AgHg2PaBr6 in P-3m1; r2SCAN+rVV10 shifted to the HSE06 gap; refractive index at long wavelengths: 2.14; electronic permittivity: 4.57; refractive index at 589 nm: 2.38; birefringence at long wavelengths: 0.063; birefringence at 589 nm: 0.071; onset of direct absorption at 1 per μm: 1.93 eV
PdPtS2 in Pmmm; HSE06; electronic permittivity: 11.0; refractive index: 3.32; birefringence: 0.779; reflectance below the gap: 0.288; electronic polarisability: 13.8 Å³ per formula unit
Sn2As2Te5 in P-3m1, (0001)-plane biaxial strain: +1%; r2SCAN+rVV10; lowest optical phonon at the zone centre (negative if imaginary): -50.78 cm⁻¹
ordered Ge0.25Sn0.625Si0.125 in Cmm2, (001)-plane biaxial strain: +3%; SevenNet-0 (machine-learned potential); lowest optical phonon at the zone centre (negative if imaginary): 33.25 cm⁻¹
TlMnF3 in Pm-3m, +2% uniaxial strain along [001], other dimensions held; LDA+U (remark: doubtful); mean electron mass: 0.46 electron masses
Bi3ScO6 in R-3, (10-10) surface, Bi-terminated, with Bi, O (out of 3 O), O, 2 O (out of 3 O) and BiO beneath; r2SCAN; outer atoms move out from slab middle (Bi): -0.30 Å
RbYS2 in P63/mmc, (10-10)-plane biaxial strain: +2.25%; HSE06 (remark: without LO-TO splitting); top optical phonon: 309 cm⁻¹
Mg8In8OSe16S3 in P-3m1; HSE06+D3; volume: 23.2 Å³ per atom
BaScAgS2Se in Cmcm, (110) surface, 11.5 Å thick film; PBEsol; calculated smallest direct gap: 1.533 eV
LiTlSiF6 in P312; r2SCAN shifted to the HSE06 gap; refractive index at 589 nm (across c): 1.52; refractive index at 589 nm (along c): 1.51
Hf2Ti3Si4 in P21/c; r2SCAN; volume: 15.9 Å³ per atom
orthorhombic Sb2Se3(100) on orthorhombic SrN6(011); r2SCAN+rVV10 with HSE06 band edges; valence offset (film less substrate): 1.37 eV; conduction offset (film less substrate): -2.21 eV